Computed values

NiCo6Ge (P-6m2), -0.75% biaxial strain in the (0001) plane by PBEsol+DMFT => Sommerfeld coefficient 82.16 mJ/(mol K²)